At the r²SCAN level, hexagonal CrZn$_{5}$ [P$\bar{6}$2m, no. 189] shows a net magnetization of 0.70 μ_B/atom.

At the MS-B86bl level, hexagonal Ti$_{2}$PtAl$_{3}$ [P6$_{3}$/mmc, no. 194] (remark: doubtful) shows a net magnetization of 0.36 μ_B/atom.